Simulation summary

1. Th3Tl5 (space group Cmcm): PBEsol unit cell volume 880.2 Å³, number of formula units Z 4
2. BeHgSc2 (space group Fm-3m): PBEsol unit cell volume (Z = 4) 297.8 Å³